Computed values

compound	space group	method	density [g/cm3]	signed distance to the hull of all other phases (positive above) [meV atom⁻¹]	N(E_F) [per eV per atom]
HoRu2Si2	No. 139	DFT (r2SCAN)	8.58	-169	0.43